We ran MACE-MPA-0 (machine-learned potential) on K3OI [Pm-3m] and found that its ΔE_f is -1.35 eV atom⁻¹.

When NbB₃ (niobium boride) [R-3m] is calculated with DFT-r2SCAN, the D_calc is 5.24 g cm⁻³, the E_coh is 6.68 eV atom⁻¹ and the total DOS at the Fermi energy is 0.38 per eV per atom.

We ran DFT-PBEsol on YAlN₂ (yttrium aluminum nitride) [P3m1] (under 6 GPa pressure) and found that its unit-cell edge length a is 3.408 Å, its c-axis length is 5.381 Å, its D_calc is 4.416 g cm⁻³, its average nearest-neighbour interatomic distance is 1.955 Å, its shortest N–X distance (X in the first shell) is 1.840 Å and its longest N bond length in the first coordination shell is 2.022 Å.

We ran DFT-PBEsol on ordered MgCuGe₀.₅Si₀.₅ [P4mm] and found that its electrical resistivity at 300 K is 7.7 μΩ·cm.

When MnSbO2F4 [P1] is calculated with r2SCAN+U, the volume is 12.7 Å^3/atom.

When CuGaCr₄O₈ (copper gallium chromium oxide) [F-43m] is calculated with r2SCAN+U, the maximum local moment m_max is 2.43 μ_B, the saturation magnetisation μ_0M_s is 0.00 T and the ferromagnetic stabilization energy relative to the lowest competing magnetic order is -25 meV per magnetic atom.

We ran LAK on Ba₃Ti₂SnO₉ (barium titanium tin oxide) [Amm2] (remark: doubtful) and found that its harmonic mean of the directional hole effective masses is 1.361 m_0.

We ran r2SCAN+rVV10 on Li4CaSn4Te7 [P-3m1] and found that its calculated Kane parameter E_p for the transition across the lowest direct bandgap is 0.47 eV.